{"formula": "SrFeIrO₅", "sg": "P-1, No. 2", "xc": "r²SCAN+U", "second-order elastic constant C11 [GPa]": 168, "second-order elastic constant C12 [GPa]": 80.3, "second-order elastic constant C13 [GPa]": 70.1, "second-order elastic constant C22 [GPa]": 186, "second-order elastic constant C23 [GPa]": 74.8, "second-order elastic constant C33 [GPa]": 193}